Crystal & Space group & Theory & Result \\
\hline
SiTe3Zn & C2/m, #12 & r2SCAN+rVV10 & net moment per formula unit 0.00 μB \\
C12H6Br2Cu2FeN8 & C2/c, #15 & r2SCAN+rVV10 & magnetic moment per formula unit 0.00 μB \\